Simulation summary

DFT (LDA) predicts that 2H-WSe₂ has a unit cell volume of 117.1 Å³, a number of formula units Z of 2 and a volume per atom of 19.51 Å³.
SevenNet-l3i5 (machine-learned potential) predicts that LiAu₄ intermetallic [Immm] has a unit cell volume (Z = 2) of 172.2 Å³.